First-principles data

Task: estimate the r²SCAN+U result for CrGeWO₆ in No. 102.
Answer: mean local plus induced spin moment per Cr atom 3 μB and mean local plus induced spin moment per W atom 1 μB

Q: What does r²SCAN+U give for CrAlF₅ in No. 71?
A: The mean local plus induced spin moment per Cr atom is 4 μB.

Q: What does r²SCAN give for ReMgPb₂O₆ in No. 225?
A: The mean local plus induced spin moment per Re atom is 0.98 μB.

Q: What does r²SCAN+U give for krausite (KFe(SO₄)₂·H₂O)?
A: The mean local plus induced spin moment per Fe atom is 5 μB.

Task: estimate the r²SCAN result for InNb₃Ti₄ in No. 123 (remark: The state that began with all its spins parallel has lost its moments, and lies 22 meV per spin above this order in r2SCAN, which is far less than parallel spins do in the model. So its spins don't follow the model, and none of these values can be relied on).
Answer: mean local plus induced spin moment per Ti atom 1.13 μB

Q: What does r²SCAN give for GeV2O4F2 in Pnma?
A: The mean local plus induced spin moment per V atom is 1.93 μB.

Task: estimate the r²SCAN result for SnNb₃Ti₄ in No. 123 (remark: The state that began with all its spins parallel has lost its moments, and lies 31 meV per spin above this order in r2SCAN, which is far less than parallel spins do in the model. So its spins don't follow the model, and none of these values can be relied on).
Answer: mean local plus induced spin moment per Ti atom 1.13 μB

Q: What does r²SCAN give for Li4TiTcO6 in C2?
A: The mean local plus induced spin moment per Tc atom is 3 μB.

Task: estimate the r²SCAN result for ZnCo₂Hf in No. 225 (remark: The state that began with all its spins parallel has lost its moments, and lies 68 meV per spin above this order in r2SCAN, which is far less than parallel spins do in the model. So its spins don't follow the model, and none of these values can be relied on).
Answer: mean local plus induced spin moment per Co atom 0.75 μB

Q: What does r²SCAN+rVV10 give for Cs3GdO3 in C2/m?
A: The mean local plus induced spin moment per Gd atom is 7 μB.

Task: estimate the r²SCAN+U result for K3MgNi2F9 in P-3m1.
Answer: mean local plus induced spin moment per Ni atom 2 μB

Task: estimate the r²SCAN result for AuCo₂Nb₂ in No. 127.
Answer: mean local plus induced spin moment per Co atom 0.84 μB

Q: What does r²SCAN give for NaCuC₂O₆ in No. 148?
A: The mean local plus induced spin moment per Cu atom is 2 μB.

Task: estimate the r²SCAN+U result for litidionite (CuNaKSi₄O₁₀).
Answer: mean local plus induced spin moment per Cu atom 1 μB

Task: estimate the r²SCAN result for OsTiCaO₆ in No. 5.
Answer: mean local plus induced spin moment per Os atom 2 μB

Task: estimate the r²SCAN result for Sr3FeGe2O9 in P-3m1.
Answer: mean local plus induced spin moment per Fe atom 3.98 μB

Q: What does r²SCAN give for bismuth iron oxide in No. 6?
A: The mean local plus induced spin moment per Fe atom is 4.77 μB.

Task: estimate the r²SCAN+U+rVV10 result for Co₂RbCsCl₆ in No. 15.
Answer: mean local plus induced spin moment per Co atom 3 μB

Task: estimate the r²SCAN result for TlCrP₂O₈ in No. 148.
Answer: mean local plus induced spin moment per Cr atom 1 μB

Q: What does r²SCAN+U give for NiCdRb₂F₆ in No. 225?
A: The mean local plus induced spin moment per Ni atom is 2 μB.

Task: estimate the r²SCAN+U+rVV10 result for CuCs₂BrCl₃ in No. 107.
Answer: mean local plus induced spin moment per Cu atom 1 μB

Task: estimate the r²SCAN+U result for Li2InVF6 in P1.
Answer: mean local plus induced spin moment per V atom 2 μB

Task: estimate the r²SCAN+U result for CuEuAs in No. 194.
Answer: mean local plus induced spin moment per Eu atom 7 μB

Q: What does r²SCAN+U give for Na2NiPtO4 in P2/m?
A: The mean local plus induced spin moment per Ni atom is 2 μB.

Q: What does r²SCAN+rVV10 give for C₁₄H₂₀MnN₂O₁₀ in No. 2?
A: The mean local plus induced spin moment per Mn atom is 5 μB.

Task: estimate the r²SCAN+U result for Ti₃MnSr₄O₁₂ in No. 229.
Answer: mean local plus induced spin moment per Mn atom 3 μB

Task: estimate the r²SCAN+U result for CdNiTe₂O₆ in No. 1.
Answer: mean local plus induced spin moment per Ni atom 2 μB

Q: What does r²SCAN+U give for VP₂O₇ in No. 15?
A: The mean local plus induced spin moment per V atom is 1 μB.

Task: estimate the r²SCAN result for CoNiY₂O₆ in No. 148.
Answer: mean local plus induced spin moment per Ni atom 1.73 μB and mean local plus induced spin moment per Co atom 1.26 μB

Q: What does r²SCAN+U give for FeCoLa₂O₆ in No. 225?
A: The mean local plus induced spin moment per Fe atom is 5 μB.

Q: What does r²SCAN give for BiSc₂Y₂P in No. 107?
A: The mean local plus induced spin moment per Sc atom is 0.64 μB.

Q: What does r²SCAN give for NbRuSr₂O₆ in No. 123?
A: The mean local plus induced spin moment per Ru atom is 1.14 μB.